[r2SCAN] Cs2Np3O8(SeO3)2 (space group P-1): E above hull = 0.0 meV/atom, atomization energy per atom = 5.18 eV/atom, density ρ = 5.53 g/cm3, spin-orbit-corrected formation energy per atom = -2.371 eV/atom
[r²SCAN+U+rVV10] ZrVO2Cl2 (space group Pmm2, No. 25): E above hull = 182 meV/atom, density ρ = 3.73 g/cm3
[r²SCAN+rVV10] K3GeSe3 (space group C2/m, No. 12): E above hull = 0.0 meV/atom, atomization energy per atom = 3.30 eV/atom, density ρ = 3.29 g/cm3 [experiment: K3GeSe3 (phase not stated): density = 3.23 g/cm³ (single crystal, directly measured)]
[r²SCAN+rVV10] C20H40CuN6O8 (space group P-1, No. 2): E above hull = 113 meV/atom, atomization energy per atom = 4.42 eV/atom, density ρ = 1.53 g/cm3
[r²SCAN+U] Ba4FePu3O12 (space group P-1, No. 2): E above hull = 48 meV/atom, density ρ = 8.00 g/cm3
[r2SCAN] LiZr(CO3)(PO4) (space group P21): E above hull = 57 meV/atom, atomization energy per atom = 5.97 eV/atom, density ρ = 2.54 g/cm3
[r²SCAN+U+rVV10] NaHgCrCl6 (space group P-31c, No. 163): E above hull = 26 meV/atom, density ρ = 3.79 g/cm3, spin-orbit-corrected formation energy per atom = -1.325 eV/atom
[r²SCAN+U] rhodochrosite (manganese carbonate) (space group R-3c, No. 167): E above hull = 0.0 meV/atom, density ρ = 3.70 g/cm3 [experiment: density = 3.72 g/cm³ (rhodochrosite)]
[r²SCAN+rVV10] BiTiAsO5 (space group P-1, No. 2): E above hull = 73 meV/atom, atomization energy per atom = 5.16 eV/atom, density ρ = 6.14 g/cm3, spin-orbit-corrected formation energy per atom = -2.011 eV/atom
[r2SCAN] Sc3PdC (space group Imma, No. 74): E above hull = 27 meV/atom, atomization energy per atom = 5.44 eV/atom
[r²SCAN+rVV10] Rb2NaAsBr6 (space group P2_1/c, No. 14): E above hull = 28 meV/atom, atomization energy per atom = 2.83 eV/atom, density ρ = 3.90 g/cm3
[r2SCAN] Na5NpS5 (space group C2/m, No. 12): E above hull = 46 meV/atom, atomization energy per atom = 3.66 eV/atom, density ρ = 3.18 g/cm3, spin-orbit-corrected formation energy per atom = -1.443 eV/atom
[r2SCAN] Li3TbHo2Se6 (space group C2/m, No. 12) (remark: 4f levels left out): E above hull = 0.0 meV/atom, density ρ = 5.91 g/cm3
[r²SCAN+rVV10] KAg3HfS4 (space group P-43m, No. 215): E above hull = 70 meV/atom, atomization energy per atom = 4.15 eV/atom, density ρ = 4.63 g/cm3, spin-orbit-corrected formation energy per atom = -0.881 eV/atom
[r2SCAN] HoMoO4F (space group P2_1/c, No. 14) (remark: 4f levels left out): E above hull = 0.0 meV/atom, density ρ = 5.94 g/cm3
[r²SCAN+rVV10] BaSb (space group Pbca): E above hull = 57 meV/atom, atomization energy per atom = 3.68 eV/atom, density ρ = 5.17 g/cm3, spin-orbit-corrected formation energy per atom = -1.169 eV/atom
[r²SCAN+rVV10] YPuCl6 (space group C2, No. 5): E above hull = 66 meV/atom, atomization energy per atom = 4.53 eV/atom, density ρ = 3.67 g/cm3, spin-orbit-corrected formation energy per atom = -2.531 eV/atom
[r²SCAN+U] NiVF6 (space group P-1): E above hull = 0.0 meV/atom, density ρ = 3.87 g/cm3
[r²SCAN+rVV10] magnesium indium telluride (MgIn2Te4) (space group R-3m, No. 166): E above hull = 11 meV/atom, atomization energy per atom = 3.04 eV/atom, density ρ = 5.31 g/cm3, spin-orbit-corrected formation energy per atom = -0.590 eV/atom [experiment: MgIn2Te4 (β-Cu2HgI4 type, I-42m): density = 5.39 g/cm³]
[r²SCAN+rVV10] Fr5KBr6 (space group C2/m, No. 12): E above hull = 57 meV/atom, density ρ = 4.78 g/cm3, spin-orbit-corrected formation energy per atom = -1.933 eV/atom
[r2SCAN] K2YNpO6 (space group Fm-3m, No. 225): E above hull = 10 meV/atom, atomization energy per atom = 5.59 eV/atom, density ρ = 5.37 g/cm3, spin-orbit-corrected formation energy per atom = -2.913 eV/atom
[r2SCAN] TcO2 (space group P21/c): E above hull = 0.0 meV/atom, atomization energy per atom = 5.65 eV/atom, density ρ = 6.67 g/cm3 [experiment: density = 6.9 g/cm³]
[r2SCAN] Lu7YO12 (space group I2_12_12_1, No. 24): E above hull = 2 meV/atom, atomization energy per atom = 7.29 eV/atom, density ρ = 8.92 g/cm3
[r²SCAN+U] BaCo2Sn2O7 (space group C2/m, No. 12): E above hull = 49 meV/atom, density ρ = 6.73 g/cm3, spin-orbit-corrected formation energy per atom = -1.913 eV/atom